{"compound": "silica", "space_group": "C2/m", "expt.": "SiO2 (amorphous): band gap = 8.9 eV (approximate)", "method": "HSE", "theoretical band gap [eV]": 7.30}
{"compound": "CaZnGeO4", "space_group": "Cmcm", "method": "HSE", "theoretical band gap [eV]": 4.23}
{"compound": "VWMo2Si8", "space_group": "Pmmm", "method": "HSEsol", "theoretical band gap [eV]": 0.00}
{"compound": "RbNbOI4", "space_group": "P-1", "method": "LDA", "theoretical band gap [eV]": 0.31}